DFT results

1. YHfTaO6 (P212121), (201) surface, against: GaAs: band alignment (HSE06, as a correction to r2SCAN) (remark: about 0.8 eV less on a face of like energy) barrier for electrons from GaAs by HSE06 2.36 eV